DFT results

1. rhombohedral Cr₂Rh₂C (R3̄m): DFT-r2SCAN unit cell volume (hexagonal axes, 15 atoms) 168.4 Å³
2. orthorhombic FeCoB₂ (Amm2): DFT-PBEsol unit cell volume (Z = 2) 61.13 Å³
3. tetragonal SnGe₃ (P4̄m2): GFN1-xTB (tight binding) unit cell volume 104.3 Å³, number of formula units Z 1
4. tetragonal Mn₄PdCu (P4/mmm): DFT-r2SCAN unit cell volume (6 atoms) 84.42 Å³, volume per atom 14.07 Å³
5. tetragonal CaHfZrPd₂ (I4mm): DFT-r2SCAN unit cell volume 207.3 Å³, number of formula units Z 2
6. tetragonal CrCo₅ (P4/mmm): MEAM (force field) unit cell volume (Z = 1) 66.90 Å³
7. Be4Se3S (P-43m): DFT-PBEsol unit cell volume 129.6 Å³, number of formula units Z 1
8. tetragonal Cs₂Rb₂OIBr (I4mm): r2SCAN+D3(BJ)-ATM unit cell volume 566.2 Å³, number of atoms in the cell 14, volume per atom 40.44 Å³
9. monoclinic InGaTe₂ (C2/m): DFT-r2SCAN unit cell volume 554.2 Å³, number of formula units Z 4, volume per atom 34.64 Å³
10. tetragonal RbBr₃ (P4/mmm): r2SCAN+rVV10 unit cell volume (Z = 1) 162.2 Å³
11. rhombohedral Li₈PuO₆ (R3̄): r2SCAN+U unit cell volume (hexagonal axes) 431.1 Å³, number of atoms in the cell 45
12. monoclinic Ba₂CdGa₂O₆ (C2/m): DFT-r2SCAN unit cell volume 354.9 Å³, number of formula units Z 2, volume per atom 16.13 Å³